Simulation summary

r2SCAN meta-GGA run on pyrochlore bismuth iridate, (100) surface plane, terminated by half a plane of Bi₂Ir₂ over O finished: isotropic surface stress f (tensile positive) = -0.9 N/m
r2SCAN meta-GGA run on HoFe₂Ge₂ (I4/mmm), (103) surface plane, terminated by Fe over Ge finished: isotropic surface stress f (tensile positive) = 0.8 N/m
r2SCAN meta-GGA run on La₂AgSn₂ (C2/m), (201̄) surface plane, terminated by La over Sn, La and Sn finished: isotropic surface stress f (tensile positive) = 0.4 N/m
r²SCAN+U run on Ag₃FeV₂O₈ (C2/c), (114̄) surface plane, terminated by O over O and O finished: isotropic surface stress f (tensile positive) = 0.7 N/m
r2SCAN meta-GGA run on YHfAu₄ (P4/mmm), (100) surface plane, terminated by half a plane of YAu₂ over HfAu₂ finished: isotropic surface stress f (tensile positive) = 1.5 N/m
r2SCAN meta-GGA run on Nb₃P (P4₂/n), (001) surface plane, terminated by Nb (out of NbP) over P (out of NbP) and 2 Nb finished: isotropic surface stress f (tensile positive) = 2.8 N/m
r2SCAN meta-GGA run on RhPdP (Pnma), (001) surface, ending in Pd over P finished: isotropic surface stress f (tensile positive) = 1.4 N/m
r2SCAN meta-GGA run on SrCdGe (Pnma), (100) surface, ending in Sr over Cd finished: isotropic surface stress f (tensile positive) = 0.8 N/m
r2SCAN meta-GGA run on PuRuB₂ (Pnma), (001) surface plane, terminated by Ru over Pu finished: isotropic surface stress f (tensile positive) = 2.0 N/m
r2SCAN meta-GGA run on La₂Cu₂In (P4/mbm), (201) surface plane, terminated by Cu over La finished: isotropic surface stress f (tensile positive) = 1.0 N/m
r²SCAN+U run on MgFe(CO₃)₂ (P1̄), (11̄1) surface plane, terminated by 2 O over MgFeC₂O₂ finished: isotropic surface stress f (tensile positive) = 1.3 N/m
r²SCAN+rVV10 run on SnSiS₃ (P2₁/c), (010) surface plane, terminated by S over Sn finished: isotropic surface stress f (tensile positive) = 0.1 N/m
r2SCAN meta-GGA run on Cs₂Li₂GeO₄ (P1̄), (001) surface plane, terminated by Cs over O finished: isotropic surface stress f (tensile positive) = 0.7 N/m
r2SCAN meta-GGA run on Zr₃AlC (Cmcm), (011) surface plane, terminated by Zr over Zr, Zr and Al₂C₂ finished: isotropic surface stress f (tensile positive) = 1.8 N/m
r2SCAN meta-GGA run on BaCu₆As₂ (P4/mmm), (001) surface plane, terminated by half a plane of Ba over As finished: isotropic surface stress f (tensile positive) = 0.3 N/m
r²SCAN+rVV10 run on Y₂CoC (Immm), (105) surface plane, terminated by half a plane of Y over half a plane of CoC, half a plane of Y and Y finished: isotropic surface stress f (tensile positive) = 0.9 N/m
r2SCAN meta-GGA run on Zr₂Cu (I4/mmm), (001) surface plane, terminated by half a plane of Cu over Zr finished: isotropic surface stress f (tensile positive) = 1.1 N/m
r2SCAN meta-GGA run on Sc₄SiS₂ (Cmcm), (100) surface plane, terminated by Sc₄SiS₂ over Sc₄SiS₂ finished: isotropic surface stress f (tensile positive) = 0.1 N/m
r2SCAN meta-GGA run on LaNiIn₄ (Cmcm), (112) surface plane, terminated by In over Ni finished: isotropic surface stress f (tensile positive) = 1.4 N/m
r2SCAN meta-GGA run on ScPt₂In (Fm3̄m), (111) surface plane, terminated by half a plane of In over Pt finished: isotropic surface stress f (tensile positive) = 1.4 N/m
r2SCAN meta-GGA run on VAlAsO (P4/nmm), (110) surface plane, terminated by half a plane of AlAs over VO finished: isotropic surface stress f (tensile positive) = 1.3 N/m
r2SCAN meta-GGA run on SrAl2H2 (P-3m1), (10-11) surface, ending in H over Al finished: isotropic surface stress f (tensile positive) = 0.0 N/m
r²SCAN+rVV10 run on C₁₂H₆Br₂Cu₂FeN₈ (C2/c), (100) surface plane, terminated by Cu over C finished: isotropic surface stress f (tensile positive) = -0.2 N/m
r2SCAN meta-GGA run on YHfRu₂ (P4/mmm), (100) surface plane, terminated by half a plane of Ru over YHf finished: isotropic surface stress f (tensile positive) = 0.8 N/m